SevenNet-0 (machine-learned potential) predicts that IrPt4 in I4/m has a unit cell volume (10 atoms) of 155.3 Å³ and a volume per atom of 15.53 Å³.
SevenNet-l3i5 (machine-learned potential) predicts that cubic cesium thallium trichloride in Fm-3m has a volume of the unit cell (40 atoms) of 1462 Å³.
PET-OMat-S (machine-learned potential) gives LN (LiNbO3) in P4mm a volume of the conventional unit cell of 66.32 Å³ and a number of formula units Z of 1.
LDA+SOC predicts that Ba2IrZn6 in P-3m1 has a conventional cell volume of 181.0 Å³, a number of atoms in the cell of 9 and a volume per atom of 20.11 Å³.
PET-OMat-S (machine-learned potential) predicts that B6AlP5As2 in R3m has a unit-cell volume (hexagonal axes, Z = 3) of 560.0 Å³.
LDA predicts that ordered Mg2Ge0.5Si0.5O4 in P3m1 has a cell volume V (14 atoms) of 146.8 Å³.
r²SCAN gives CuScO in P3 a unit cell volume of 946.1 Å³ and a number of formula units Z of 24.
HSE06 predicts that Nb3Ru6MnFe2 in Immm has a cell volume V of 350.5 Å³ and a number of formula units Z of 2.
PET-MAD-S 1.6+D3(BJ) (machine-learned potential) gives Ne in Fm-3m a conventional cell volume of 67.78 Å³, a number of atoms in the cell of 4 and a volume per atom of 16.94 Å³.
PBEsol gives V2ZnN in R-3m a unit cell volume (hexagonal axes, Z = 3) of 136.0 Å³.
r²SCAN predicts that Ba2IrRh3Ga10 in Cm has a conventional cell volume of 641.4 Å³ and a number of atoms in the cell of 32.
PBE predicts that SrPbTi2O6 in P4/mmm has a conventional cell volume (Z = 1) of 123.5 Å³.
r2SCAN+rVV10 predicts that 1T-TiSeS has a volume of the unit cell of 62.07 Å³ and a number of formula units Z of 1.
PBEsol predicts that W3MoC4 in P-6m2 has a unit cell volume of 82.03 Å³ and a number of formula units Z of 1.
r²SCAN gives SrPtPb in P6_3/mmc a volume of the conventional unit cell of 160.1 Å³ and a number of formula units Z of 2.
r²SCAN gives MoRu6In5 in Cmmm a volume of the conventional unit cell (Z = 2) of 386.4 Å³ and a volume per atom of 16.10 Å³.
PBEsol gives InFeVBr6 in P312 (remark: not the ground state) a cell volume V of 257.8 Å³ and a number of formula units Z of 1.
r2SCAN+U gives CuVO3 in R3c a volume of the conventional unit cell (hexagonal axes, 30 atoms) of 294.0 Å³.
PBEsol predicts that DyAgTe2 in P-421m has a unit cell volume (Z = 2) of 227.2 Å³ and a volume per atom of 28.40 Å³.
HSE06 predicts that TlCdInI5Br in P1 has a unit cell volume (Z = 1) of 380.0 Å³.
SevenNet-l3i5 (machine-learned potential) gives InAlP2 in P-4m2 a unit cell volume of 94.34 Å³ and a number of formula units Z of 1.
r²SCAN predicts that LaYCo2Ga2 in P-3m1 has a unit-cell volume of 121.9 Å³, a number of atoms in the cell of 6 and a volume per atom of 20.32 Å³.
r2SCAN+rVV10 gives C6H18O8P2Zn in C2/c a conventional cell volume of 1267 Å³ and a number of atoms in the cell of 140.
PBE+U gives calcite-type ferric borate in R-3c a conventional cell volume (hexagonal axes) of 278.1 Å³, a number of atoms in the cell of 30 and a volume per atom of 9.270 Å³.